When Cd3ZnS3Te in Pm is calculated with GLLB-SC, the electron band mass is 0.15 mₑ.

We ran r2SCAN+rVV10 on orthorhombic Cs3VO2S2 in Imm2 and found that its electron band mass is 4.10 mₑ.

When rhombohedral Cs2Rb2BeP2 in R-3m is calculated with PBEsol, the electron band mass is 0.29 mₑ.

When rhombohedral Pb3ZnS2Se2 in R3m is calculated with r2SCAN, the electron band mass is 0.26 mₑ.

When Na5BiO5 in C2/m is calculated with AM05, the electron band mass is 0.38 mₑ.

When CdGeCl4 in C2/m is calculated with rev-vdW-DF2, the electron band mass is 0.63 mₑ.

When AlAgMo2O8 in P-3m1 is calculated with HSE06, the electron band mass is 1.79 mₑ.

When triclinic C8H4F4N2O in P-1 is calculated with r2SCAN+rVV10, the electron band mass is 0.94 mₑ.

When rhombohedral CuGaF6 in R-3 is calculated with r2SCAN, the electron band mass is 21.00 mₑ.

We ran r2SCAN on orthorhombic Ag3B6O10I in Pnma and found that its electron band mass is 0.70 mₑ.

We ran r2SCAN on hexagonal RbLiCrO4 in P63 and found that its electron band mass is 8.50 mₑ.

We ran r2SCAN+U on inverse spinel NiGa2O4 in Imma and found that its electron band mass is 0.35 mₑ.

When monoclinic Li3BiMnO6 in C2 is calculated with r2SCAN+U, the electron band mass is 1.40 mₑ.

When BiTeI in P3m1 is calculated with r2SCAN+rVV10, the electron band mass is 0.37 mₑ.

When trigonal Na2SrSe2 in P-3m1 (under biaxial strain of -1% in the (11-20) plane) is calculated with PBEsol, the electron band mass is 0.22 mₑ.

When triclinic CsMnCr2O8 in P-1 is calculated with r2SCAN+U, the electron band mass is 25.00 mₑ.